DFT results

[DFT (r2SCAN)] Sr3Cu4Zn2 [C2/m]: volume = 23.1 Å³/atom
[DFT (r2SCAN)] tetragonal In₂SrBa₂O₆ [I4/mmm], at 300 K: frequency below which heat is carried (50%) = 60 cm-1, frequency below which heat is carried (90%) = 437 cm-1
[DFT (r2SCAN)] tetragonal Zn₄AuCa₂Ge₃ [P4̄m2]: unscreened plasma energy of free electrons = 4.62 eV, least unscreened plasma energy over polarisations = 2.61 eV, lowest plasmon = 13.73 eV, sunlight absorbed by an opaque piece = 45 %, daylight through a 10 nm film = 24 %, width of hyperbolic range = 0.04 eV
[r2SCAN+rVV10] C8H4N16O2 [P21/c]: electron density of states mass = 13 m_e, effective density of conduction states at 300 K = 1.2e+21 per cm³, distance to the next conduction band = 0.00 eV, hole mass = 8.3 m_e, hole density of states mass = 8.6 m_e, effective density of valence states at 300 K = 6.4e+20 per cm³
[hybrid DFT (HSE06)] cubic PdFr₂Cl₆ [Fm3̄m]: calculated band gap = 2.58 eV
[DFT (r2SCAN)] orthorhombic ZnAgLa₃ [Cmcm]: mean Bader charge (La) = 0.87 e, mean Bader charge (Ag) = -1.38 e, mean Bader charge (Zn) = -1.22 e
[HSEsol] monoclinic ZnNi₂La₂ [C2/m]: density of states within about 0.4 eV of the Fermi level = 0.542 states/eV per atom
[DFT (r2SCAN)] tetragonal In₄AgAu [P4/mmm]: volume = 23.8 Å³/atom